First-principles data

r2SCAN meta-GGA predicts that Ru₂WNbTa₂ (Cmmm) (pressurized to 15 GPa) has a longest Ta bond length in the first coordination shell of 2.699 angstrom and a volume strain ε_V of -5.038 %. r2SCAN meta-GGA predicts that γ-TaNO (biaxial ε_∥ = -1.6%, (001) plane) has a longest Ta bond length in the first coordination shell of 2.288 angstrom and an out-of-plane strain ε_⊥ for the (001) orientation of 1.022 %.